{"compound": "diphosphorus triselenide", "space_group": "#164", "method": "HSE12s", "computed bandgap [eV]": 0.45}
{"compound": "SnV3O9", "space_group": "Cc", "system": "temperature: 300", "method": "HSE06", "remark": "without scattering by spins", "largest principal value of the lattice thermal conductivity tensor at 300 K (HSE06, phonon BTE) [W/(m K)]": 5.37, "average lattice thermal conductivity without isotope scattering at 300 K from the Boltzmann transport equation using HSE06 [W/(m K)]": 4.60, "a-axis lattice thermal conductivity at 300 K (BTE, HSE06) [W/(m K)]": 5.37, "phononic thermal conductivity κ_ph parallel to the crystallographic b axis at 300 K from the BTE at the HSE06 level [W/(m K)]": 4.91, "lattice part of the thermal conductivity parallel to c at 300 K (Boltzmann transport theory, HSE06 hybrid DFT) [W/(m K)]": 3.49}
{"compound": "MgRhIrSi", "space_group": "#216", "method": "r2SCAN", "ε″ (interband, 3 eV)": 10, "ε″ (interband, 5 eV)": 6.4}
{"compound": "CdPaPuO6", "space_group": "P42nm", "method": "r2SCAN+U", "EFG tensor eigenvalue V_zz for Cd [×10²¹ V/m²]": 4.75, "EFG asymmetry parameter η at the Cd site": 0.05}
{"compound": "Tl2Hg2ZnS4", "space_group": "C2/c", "method": "r2SCAN+rVV10", "elastic shear modulus [GPa]": 13, "Young's modulus [GPa]": 34}
{"compound": "NaFe₄Mo₅O₂₀", "space_group": "#2", "method": "r2SCAN+U", "EFG tensor eigenvalue V_zz for Na [×10²¹ V/m²]": 2.09, "EFG asymmetry parameter η at the Na site": 0.19, "Na quadrupolar coupling constant C_Q (absolute value) [MHz]": 5.26, "highest ν_NQR(Na) [MHz]": 2.65}
{"compound": "AlNbO4", "space_group": "F-43m", "method": "SevenNet-0+D3(BJ) (machine-learned potential)", "lowest q = 0 optical phonon frequency ν_opt (minus sign if imaginary) [cm^-1]": 26.10}
{"compound": "Pb₄SnS₃Se₂", "space_group": "#44", "system": "neutral point defect Sn_S (site 3 of 3), 30-atom cell, from the pure elements", "method": "PBEsol", "energy of formation [eV]": 2.61}
{"compound": "La2CuMnO6", "space_group": "C2/m", "method": "r2SCAN+U", "stiffness matrix element C46 [GPa]": -26.9}
{"compound": "Ag₂AuAlF₆", "space_group": "#12", "method": "r2SCAN shifted to the HSE06 gap", "refractive index extrapolated to infinite wavelength": 1.85, "ε_inf": 3.41, "index of refraction n for 589 nm light": 1.92, "zero-frequency electronic birefringence Δn(0)": 0.258, "birefringence at a wavelength of 589 nm": 0.346, "Abbe number V_d": 14}
{"compound": "ScCu₅", "space_group": "#191", "method": "r2SCAN", "EFG tensor eigenvalue V_zz for Sc [×10²¹ V/m²]": 3.82, "EFG asymmetry parameter η at the Sc site": 0.00, "Sc quadrupolar coupling constant C_Q (absolute value) [MHz]": 20.3, "highest ν_NQR(Sc) [MHz]": 4.35}
{"compound": "KInS", "space_group": "#63", "method": "r2SCAN", "remark": "without LO-TO splitting", "highest optical phonon frequency at Γ [cm^-1]": 276}
{"compound": "NaLi6BiO6", "space_group": "R-3m", "method": "HSE06", "computed bandgap [eV]": 3.05}
{"compound": "AuCrGeS3", "space_group": "Cmcm", "method": "r2SCAN", "Ge quadrupolar coupling constant C_Q (absolute value) [MHz]": 36.8, "highest ν_NQR(Ge) [MHz]": 5.66}
{"compound": "K3Ba2US6", "space_group": "C2/m", "system": "at 600 K", "method": "r2SCAN+rVV10", "phonon frequency below which 50% of the heat is carried [cm^-1]": 34, "phonon frequency below which 90% of the heat is carried [cm^-1]": 184}
{"compound": "NaAg₂LuF₈", "space_group": "#97", "method": "r2SCAN", "highest spin moment in any atom-centred sphere [μ_B]": 0.58, "min E(other magnetic orders) − min E(altermagnetic orders) [meV per magnetic atom]": -6.5}
{"compound": "InN", "space_group": "P42/mnm", "method": "r2SCAN", "elastic shear modulus [GPa]": 47, "Young's modulus [GPa]": 126}
{"compound": "PdAgZnCd", "space_group": "#216", "method": "PET-OMat-S (machine-learned potential)", "average volume per atom [Å³ per atom]": 17.0}
{"compound": "TlCuTe", "space_group": "#11", "method": "r2SCAN+rVV10", "remark": "with spin-orbit coupling", "energy above the lowest-energy combination of other phases [meV atom⁻¹]": 52}
{"compound": "CoGa₄Al", "space_group": "#140", "system": "neutral point defect V_Co, 24-atom cell, from the pure elements", "method": "MACE-MPA-0 (machine-learned potential)", "energy of formation [eV]": 1.70}
{"compound": "Si₇C", "space_group": "#6", "method": "PBEsol", "electronic DOS in a window of about ±0.2 eV centered on the Fermi energy [states/eV per atom]": 0.093}
{"compound": "Fm-3m Pt(100) on P43212 Y2Ge2O7(001)", "method": "r2SCAN+rVV10", "minimum atom–atom distance between film and substrate [angstrom]": 2.05}
{"compound": "CaScAlSiO₆", "space_group": "#5", "method": "r2SCAN", "u_rms(O) along a at 298 K [angstrom]": 0.078, "rms vibrational amplitude of O in the b direction at 298 K [angstrom]": 0.082, "rms thermal displacement of O atoms parallel to c at 298 K [angstrom]": 0.078}
{"compound": "Mg₂CdSeS₂", "space_group": "#36", "system": "point defect Hᵢ", "method": "r2SCAN+rVV10 with HSE06 band edges", "(+1/−1) CTL above the VBM [eV]": 2.22, "(+1/−1) CTL below the CBM [eV]": 1.22}
{"compound": "InAsTe2", "space_group": "R-3m", "method": "HSEsol", "computed bandgap [eV]": 0.00}
{"compound": "Fe₂Ni₆Ga", "space_group": "#12", "method": "r2SCAN", "Ga 4p electron count per atom (filled states)": 2.8, "normalized first moment of the occupied Ga 4p projected density of states about E_F [eV]": -4.34}
{"compound": "MgS₀.₆₈₇₅Se₀.₃₁₂₅–Al₀.₄₃₇₅Ga₀.₅₆₂₅As heterointerface, (110) orientation, at the in-plane lattice constant of Ge", "method": "HSE06 + spin-orbit coupling", "remark": "this method failed a lab check: barrier for electrons", "barrier height for electrons going from the first layer to the second layer [eV]": 0.073}
{"compound": "TiTaFeCo", "space_group": "#216", "method": "PBEsol", "unit-cell parameter a [angstrom]": 5.967, "crystallographic density D_x [g cm⁻³]": 10.74, "mean distance to the closest neighbouring atom [angstrom]": 2.584, "shortest center-to-vertex distance in the Ti coordination polyhedron [angstrom]": 2.584, "distance from Ti to its farthest first-shell neighbor [angstrom]": 2.584}
{"compound": "delafossite silver indium oxide", "space_group": "#166", "method": "r2SCAN", "EFG tensor eigenvalue V_zz for Ag [×10²¹ V/m²]": -19.5, "EFG asymmetry parameter η at the Ag site": 0.00, "EFG tensor eigenvalue V_zz for In [×10²¹ V/m²]": 7.28, "EFG asymmetry parameter η at the In site": 0.00, "In quadrupolar coupling constant C_Q (absolute value) [MHz]": 136, "highest ν_NQR(In) [MHz]": 22.6}
{"compound": "otavite (cadmium carbonate)", "space_group": "#167", "method": "r2SCAN", "fixed-lattice el-ph contribution to dE_g/dT at 300 K [meV/K]": -1.03, "constant-volume zero-point band-gap renormalisation [meV]": -483, "electron-phonon renormalization of the band gap at 300 K (fixed lattice) [meV]": -679}
{"compound": "Cu₂InGaS₄", "space_group": "#82", "method": "r2SCAN", "E_form [eV per atom]": -0.68}
{"compound": "Co₃Rh₂Pt₂", "space_group": "#12", "method": "r2SCAN + spin-orbit coupling", "magnetocrystalline anisotropy K [MJ/m³]": 2.58, "MAE [meV per magnetic atom]": 0.50, "anisotropy field [T]": 6.2, "magnetic hardness parameter √(K/(μ₀M_s²))": 1.72, "upper bound on (BH)_max [kJ/m³]": 219, "net spin magnetization [T]": 1.05}